{"formula": "NaZnAsO₄ (sodium zinc arsenate)", "sg": "I4̄, No. 82", "case": "-1% uniaxial strain along [100]", "xc": "SevenNet-l3i5 (machine-learned potential)", "volume [Å³ per atom]": 15.2}
{"formula": "HfSi (hafnium monosilicide)", "sg": "Cmcm, No. 63", "measured": "HfSi (FeB type, Pnma): density 10.27 g/cm³", "xc": "r²SCAN", "modulus of elasticity in shear [GPa]": 102, "Young's modulus E [GPa]": 253, "Poisson ratio (ν)": 0.24, "density ρ [g/cc]": 10.2, "inverse volume compressibility [GPa]": 161, "AU": 0.63}
{"formula": "Gd₆IrO₁₂", "sg": "R3̄, No. 148", "case": "(112̄0) face, outermost layer Gd, subsurface O, from the bulk band edges", "xc": "r²SCAN", "E_vac − E_VBM [eV]": 3.97}
{"formula": "Hf4C3", "sg": "C2/c", "case": "(24-1) surface", "xc": "the study of adsorption in HSE06 (starting from r2SCAN's structures)", "CO adsorption energy (HSE06) [eV]": -3.755}